Calculated properties

monoclinic Fe2AcGe2 [C2/m] by r2SCAN → volume of the conventional unit cell 196.7 Å³, number of formula units Z 2
hexagonal ReNBr [P-6m2] by rVV10 → volume of the conventional unit cell (6 atoms) 89.14 Å³
tetragonal AlNiRhTi [P4mm] by PBE → volume of the conventional unit cell 54.63 Å³, number of formula units Z 1
monoclinic NaBrO2 [C2/c] by r2SCAN → volume of the conventional unit cell 248.2 Å³, number of atoms in the cell 16
L10 AgPd by rVV10 → volume of the conventional unit cell 33.70 Å³, number of formula units Z 1, volume per atom 16.85 Å³
tetragonal Zn2Mg2Sr [I4/mmm] by r2SCAN → volume of the conventional unit cell (10 atoms) 239.6 Å³
tetragonal Al5Co [I4/mcm] by r2SCAN → volume of the conventional unit cell (Z = 4) 367.0 Å³
ThCr2Si2-type Rh2BaAs2 [I4/mmm] by r2SCAN → volume of the conventional unit cell 214.1 Å³, number of formula units Z 2